We ran DFT (PBEsol) on rhombohedral Be₃HgS₃Se (R3m) (under uniaxial strain of +2% in the [112̄0] direction) and found that its lowest ω_opt(Γ) (< 0 if imaginary) is 36.27 1/cm, its average electronic part of the relative permittivity is 6.572 and its polarization-averaged long-wavelength refractive index is 2.564.
We ran DFT (PBEsol) on Ca2SnSe2S (Imm2) (+2.25% biaxial strain in the (001) plane) and found that its lowest ω_opt(Γ) (< 0 if imaginary) is 39.90 1/cm, its average electronic part of the relative permittivity is 9.927 and its polarization-averaged long-wavelength refractive index is 3.151.
When TiPtAl (P63/mmc) (+1.2% uniaxial strain along [11-20]) is calculated with r2SCAN meta-GGA, the lowest ω_opt(Γ) (< 0 if imaginary) is 87.48 1/cm.
We ran HSE06 hybrid DFT on tetragonal RhVZr₂ (P4/mmm) and found that its lowest ω_opt(Γ) (< 0 if imaginary) is 121.7 1/cm.
When trigonal N₄Nb₂TaZr (P3m1) is calculated with DFT (PBEsol), the lowest ω_opt(Γ) (< 0 if imaginary) is 100.7 1/cm, the basal-plane resistivity due to electron-phonon scattering at 300 K is 17.64 μΩ-cm, the c-axis electron-phonon resistivity at 300 K is 66.93 μΩ-cm, the EPC constant λ is 0.198 and the electronic MFP λ_e (T = 300 K) is 12.67 nm.
When trigonal Pb₄S₃Se₃Te₂ (P3m1) is calculated with r2SCAN+rVV10, the lowest ω_opt(Γ) (< 0 if imaginary) is -59.28 1/cm.
When BaAgAlF6 (P312) is calculated with PET-MAD-S 1.6 (machine-learned potential), the lowest ω_opt(Γ) (< 0 if imaginary) is -41.20 1/cm.
When tetragonal CaGaSiZn₂ (I4̄m2) is calculated with HSE06 hybrid DFT, the lowest ω_opt(Γ) (< 0 if imaginary) is 81.40 1/cm.
When trigonal CoNi₄Pd (P3m1) (under uniaxial strain of +1.2% in the [112̄0] direction) is calculated with PET-OMat-S (machine-learned potential), the lowest ω_opt(Γ) (< 0 if imaginary) is 63.96 1/cm.
When Pd2AuZn3 (P4/mmm) is calculated with PET-MAD-S 1.6 (machine-learned potential), the lowest ω_opt(Γ) (< 0 if imaginary) is 57.36 1/cm.
When monoclinic As₄Ca₅Sr₃ (C2) is calculated with DFT (PBEsol), the lowest ω_opt(Γ) (< 0 if imaginary) is 21.16 1/cm.
We ran DFT (PBEsol) on trigonal Ga₂Hf₃N₂Nb (P3m1) and found that its lowest ω_opt(Γ) (< 0 if imaginary) is 61.14 1/cm.
When monoclinic NbS₄Y (P2/c) is calculated with HSE06 hybrid DFT, the lowest ω_opt(Γ) (< 0 if imaginary) is 84.17 1/cm.
We ran MACE-MPA-0 (machine-learned potential) on trigonal CoNi₃Pd₂ (P3m1) and found that its lowest ω_opt(Γ) (< 0 if imaginary) is 57.88 1/cm.
We ran r2SCAN meta-GGA on triclinic K₂SSe₅Sn₂ (P1) and found that its lowest ω_opt(Γ) (< 0 if imaginary) is 46.33 1/cm, its average electronic part of the relative permittivity is 5.618 and its polarization-averaged long-wavelength refractive index is 2.370.
We ran r2SCAN meta-GGA on In3GaP3Bi (Pmm2) (remark: metallic, and in good metals electrons carry most of the heat; the lattice part leaves out scattering by electrons, so may be too high) and found that its lowest ω_opt(Γ) (< 0 if imaginary) is 29.62 1/cm, its directionally averaged lattice thermal conductivity κ_L at 300 K is 7.012 W/(m K) and its κ_l,avg (300 K, no isotope scattering) is 7.044 W/(m K).
We ran PET-OMAD-S (machine-learned potential) on trigonal C₄Hf₂MoSi (P3m1) (under uniaxial strain of +1.5% in the [11̄00] direction) and found that its lowest ω_opt(Γ) (< 0 if imaginary) is 48.14 1/cm.
We ran SevenNet-0 (machine-learned potential) on tetragonal CuF₂LiPb₂S₂ (P4̄m2) and found that its lowest ω_opt(Γ) (< 0 if imaginary) is 38.14 1/cm.
When rhombohedral As₅B₂Ga₂In (R3m) (under an applied pressure of 6 GPa) is calculated with r2SCAN meta-GGA, the lowest ω_opt(Γ) (< 0 if imaginary) is 31.09 1/cm.
When hexagonal MgPd₂Zn₃ (P6/mmm) is calculated with DFT (PBEsol), the lowest ω_opt(Γ) (< 0 if imaginary) is 25.18 1/cm, the basal-plane resistivity due to electron-phonon scattering at 300 K is 13.86 μΩ-cm, the c-axis electron-phonon resistivity at 300 K is 5.671 μΩ-cm, the EPC constant λ is 0.362 and the electronic MFP λ_e (T = 300 K) is 12.98 nm.
When tetragonal CsO₄Rb₂Tc (I4̄) is calculated with HISS, the lowest ω_opt(Γ) (< 0 if imaginary) is 48.27 1/cm.
When Zn6S2Se3Te (P3m1) is calculated with DFT (PBEsol), the lowest ω_opt(Γ) (< 0 if imaginary) is 30.07 1/cm, the directionally averaged lattice thermal conductivity κ_L at 300 K is 9.756 W/(m K), the lattice contribution to the thermal conductivity normal to the c axis at 300 K is 10.84 W/(m K) and the κ_l,avg (300 K, no isotope scattering) is 10.13 W/(m K).
We ran r2SCAN meta-GGA on triclinic Ba₂Ga₂NbO₁₀Ta (P1̄) and found that its lowest ω_opt(Γ) (< 0 if imaginary) is 66.75 1/cm, its average electronic part of the relative permittivity is 4.185 and its polarization-averaged long-wavelength refractive index is 2.046.
When PdGaSn (F-43m) is calculated with PET-OMAD-S (machine-learned potential), the lowest ω_opt(Γ) (< 0 if imaginary) is 134.0 1/cm.
When Li6ZrSn (Amm2) is calculated with DFT (PBEsol), the lowest ω_opt(Γ) (< 0 if imaginary) is 73.80 1/cm.
We ran r2SCAN meta-GGA on tetragonal AgTi (P4/mmm) and found that its lowest ω_opt(Γ) (< 0 if imaginary) is 161.7 1/cm.
When trigonal Ge₉Si₇ (P3m1) is calculated with Tersoff (force field), the lowest ω_opt(Γ) (< 0 if imaginary) is 43.81 1/cm.
When InGa3PSb3 (P3m1) (-2% uniaxial strain along [1-100]) is calculated with r2SCAN meta-GGA, the lowest ω_opt(Γ) (< 0 if imaginary) is 32.66 1/cm.
When monoclinic CdS₂Sn (C2/m) (lattice fixed to that of PbSnS₂) is calculated with r2SCAN meta-GGA, the lowest ω_opt(Γ) (< 0 if imaginary) is -100.4 1/cm.
We ran HSE06 hybrid DFT on orthorhombic As₄Ba₃Pd (Immm) and found that its lowest ω_opt(Γ) (< 0 if imaginary) is 53.75 1/cm.
We ran r2SCAN meta-GGA on Ag2ZnSiTe4 (I-4) and found that its lowest ω_opt(Γ) (< 0 if imaginary) is 28.00 1/cm.
We ran r2SCAN meta-GGA on MgCd3S4 (P3m1) (-1.5% uniaxial strain along [0001]) and found that its lowest ω_opt(Γ) (< 0 if imaginary) is 35.75 1/cm, its average electronic part of the relative permittivity is 4.934, its polarization-averaged long-wavelength refractive index is 2.221 and its birefringence (n_e − n_o) is -0.006.